- InBF4 in Pnma: r2SCAN vibrational entropy (50 K) 49.8 J/(mol K), vibrational entropy (100 K) 95.4 J/(mol K), vibrational entropy (200 K) 153.0 J/(mol K), vibrational entropy (298 K) 193.8 J/(mol K), vibrational entropy (600 K) 279.6 J/(mol K), vibrational entropy (1000 K) 351.0 J/(mol K)
- AcTlI in R-3m: r2SCAN+rVV10 vibrational entropy (50 K) 37.5 J/(mol K), vibrational entropy (100 K) 78.9 J/(mol K), vibrational entropy (200 K) 127.8 J/(mol K), vibrational entropy (298 K) 157.2 J/(mol K), vibrational entropy (600 K) 209.1 J/(mol K), vibrational entropy (1000 K) 247.2 J/(mol K)
- Sr3Fe2O7 in I4/mmm: r2SCAN+U vibrational entropy (50 K) 13 J/(mol K), vibrational entropy (100 K) 61 J/(mol K), vibrational entropy (200 K) 175 J/(mol K), vibrational entropy (298 K) 268 J/(mol K), vibrational entropy (600 K) 458 J/(mol K), vibrational entropy (1000 K) 606 J/(mol K)
- Ba2EuNbO6 in C2/c: r2SCAN vibrational entropy (50 K) 29 J/(mol K), vibrational entropy (100 K) 90 J/(mol K), vibrational entropy (200 K) 195 J/(mol K), vibrational entropy (298 K) 274 J/(mol K), vibrational entropy (600 K) 433 J/(mol K), vibrational entropy (1000 K) 556 J/(mol K)
- NiZnCaF6 in P42nm: r2SCAN+U vibrational entropy (50 K) 15.3 J/(mol K), vibrational entropy (100 K) 57.6 J/(mol K), vibrational entropy (200 K) 148.5 J/(mol K), vibrational entropy (298 K) 220.5 J/(mol K), vibrational entropy (600 K) 365.4 J/(mol K), vibrational entropy (1000 K) 477.0 J/(mol K)
- ScCuOSe in P4/nmm: r2SCAN vibrational entropy (50 K) 13.6 J/(mol K), vibrational entropy (100 K) 41.2 J/(mol K), vibrational entropy (200 K) 86.4 J/(mol K), vibrational entropy (298 K) 119.6 J/(mol K), vibrational entropy (600 K) 184.4 J/(mol K), vibrational entropy (1000 K) 234.0 J/(mol K)
- GaOF in P41212: r2SCAN vibrational entropy (50 K) 3.6 J/(mol K), vibrational entropy (100 K) 13.8 J/(mol K), vibrational entropy (200 K) 37.8 J/(mol K), vibrational entropy (298 K) 58.5 J/(mol K), vibrational entropy (600 K) 103.2 J/(mol K), vibrational entropy (1000 K) 139.8 J/(mol K)
- Ca2NI in P63/mmc: r2SCAN vibrational entropy (50 K) 12.0 J/(mol K), vibrational entropy (100 K) 39.6 J/(mol K), vibrational entropy (200 K) 88.0 J/(mol K), vibrational entropy (298 K) 122.8 J/(mol K), vibrational entropy (600 K) 188.8 J/(mol K), vibrational entropy (1000 K) 239.2 J/(mol K)